First-principles data

r²SCAN+rVV10 and r²SCAN run on Mo₃Se₄S₂ in P3m1, no. 156 finished: hole Fröhlich coupling constant = 0.030, polaronic binding energy of a hole = 1.1 meV, effective mass of the hole polaron = 1.0 m_e
r²SCAN run on pucherite (BiVO₄) finished: hole Fröhlich coupling constant = 3.69, polaronic binding energy of a hole = 160 meV, effective mass of the hole polaron = 3.4 m_e, mean longitudinal optical phonon energy = 41 meV
r²SCAN+rVV10 and r²SCAN run on Bi₂Sn₂Te₅ in P3̄m1, no. 164 finished: hole Fröhlich coupling constant = 0.314, polaronic binding energy of a hole = 4.5 meV, effective mass of the hole polaron = 0.17 m_e, mean longitudinal optical phonon energy = 14 meV
r²SCAN run on K2ZnH4 in Pnma finished: hole Fröhlich coupling constant = 5.28, polaronic binding energy of a hole = 302 meV, mean longitudinal optical phonon energy = 53 meV
r²SCAN run on ν-DyBO₃ finished: hole Fröhlich coupling constant = 5.54, mean longitudinal optical phonon energy = 61 meV
r²SCAN run on MgTiIrGa in F4̄3m, no. 216 finished: hole Fröhlich coupling constant = 0.468, polaronic binding energy of a hole = 13 meV, effective mass of the hole polaron = 0.91 m_e, mean longitudinal optical phonon energy = 27 meV
r²SCAN run on ordered MgSe₀.₂S₀.₈ in I4/mmm, no. 139 finished: hole Fröhlich coupling constant = 2.48, polaronic binding energy of a hole = 120 meV, mean longitudinal optical phonon energy = 47 meV
r²SCAN+rVV10 and r²SCAN run on GeSiAsP in P3m1 finished: hole Fröhlich coupling constant = 0.074, polaronic binding energy of a hole = 3.5 meV, effective mass of the hole polaron = 0.33 m_e, mean longitudinal optical phonon energy = 48 meV
r²SCAN run on stibiocolumbite (NbSbO₄) finished: hole Fröhlich coupling constant = 4.87, polaronic binding energy of a hole = 352 meV, mean longitudinal optical phonon energy = 66 meV
r²SCAN+rVV10 and r²SCAN run on Ga2SeS2 in I41md finished: hole Fröhlich coupling constant = 1.52, polaronic binding energy of a hole = 53 meV, effective mass of the hole polaron = 2.1 m_e, mean longitudinal optical phonon energy = 34 meV
r²SCAN run on Ca₃La₃(BO₃)₅ in P6₃mc, no. 186 finished: hole Fröhlich coupling constant = 4.56, polaronic binding energy of a hole = 280 meV, effective mass of the hole polaron = 5.3 m_e, mean longitudinal optical phonon energy = 57 meV
r²SCAN+rVV10 and r²SCAN run on Sr₅CaTe₆ in C2/m, no. 12 finished: hole Fröhlich coupling constant = 1.59, polaronic binding energy of a hole = 35 meV, effective mass of the hole polaron = 0.82 m_e, mean longitudinal optical phonon energy = 22 meV
r²SCAN run on Sc₂S₃ in R3̄, no. 148 finished: hole Fröhlich coupling constant = 1.27, polaronic binding energy of a hole = 61 meV, effective mass of the hole polaron = 0.83 m_e, mean longitudinal optical phonon energy = 47 meV
r²SCAN run on Y₂Sc₄S₉ in P3̄c1, no. 165 finished: hole Fröhlich coupling constant = 1.41, polaronic binding energy of a hole = 65 meV, mean longitudinal optical phonon energy = 45 meV